r2SCAN + SOC predicts that n-type conduction in Ca2Ba2Sb2O (space group I4/mmm, #139) (remark: The undoped crystal's own electrons and holes change the coefficient by 10 μV/K or more up to 10¹⁸ per cm³ at 600 K and up to 10¹⁸ at 900 K, and the second set's often at heavier doping and lower temperature too. Those values hang on the gap, and on giving electrons and holes the same relaxation time. r2SCAN usually makes a gap too narrow. HSE06 gives these bands a gap of 0.72 eV) has a S (600 K, doping 1e+18 cm⁻³) of -408 μV/K, a S (600 K, doping 1e+19 cm⁻³) of -229 μV/K and a S (600 K, doping 1e+20 cm⁻³) of -85 μV/K. optB88-vdW predicts that ZrTe2 (space group R-3m, #166) has a volume of 32.4 Å^3/atom. r2SCAN predicts that Sr3ZrO5 (space group C2/m) has a formation enthalpy of -3.26 eV atom⁻¹. r2SCAN predicts that MoGd2O6 (space group I41/acd, #142) (at 300 kelvin) has a lattice thermal conductivity of 2.8 W/(m·K), a κ_L (isotopically pure) of 2.8 W/(m·K), a lattice thermal conductivity at a grain size of 100 nm of 2.5 W/(m·K), a lattice thermal diffusivity α_L of 1.2 mm²/s, a C_V of 2.40 MJ/(m³ K) and a heat-capacity-weighted anharmonic linewidth-to-frequency ratio in percent of 3.4. r2SCAN predicts that half-Heusler SnPdHf (space group F-43m, #216) has a ΔE(VB1–VB2) of 0.00 eV. r2SCAN predicts that Mg2Hg2SeTe3 (space group P3m1) has a lowest zone-centre optic mode frequency (negative when imaginary) of 19.47 cm⁻¹. PBEsol gives WVCN (space group P3m1, #156) (+1.6% [11-20] uniaxial strain, lateral dimensions fixed) a DOS near E_F (about ±0.2 eV) of 0.231 states/eV per atom, a Fermi-surface average of v_F of 2.694 10⁵ m/s, a strain-induced change in total energy of 4.935 meV atom⁻¹ and a uniaxial tensile stress (negative in compression) of 10.36 GPa. r2SCAN+rVV10 gives Hg2Tl5I4Br5 (space group I4/mcm, #140) a rigidity modulus of 7.8 GPa, a Young modulus of 20.9 GPa, a transverse contraction ratio of 0.33, a density of 7.02 g/cm³, a bulk modulus B of 20.7 GPa and an elastic anisotropy (universal index) of 0.01. r2SCAN gives ZrZn3 (space group P63/mmc) a Fermi-level DOS projected onto Zr 4d orbitals (per eV per Zr atom) of 1.07 and a Fermi-level DOS projected onto Zn 3d orbitals (per eV per Zn atom) of 0.014. HISS predicts that BAl3N2As2 (space group P3m1, #156) has a lowest zone-centre optic mode frequency (negative when imaginary) of -348.6 cm⁻¹. r2SCAN+U gives VSnMg30O32 (space group P4/mmm, #123) a m(V) of 2.23 Bohr magnetons. r2SCAN with HSE06 band edges gives the diamond(001)/ZrCr2 interface (remark: this method failed its lab check) a φ_Bn of 3.79 eV and a φ_Bp of 1.51 eV.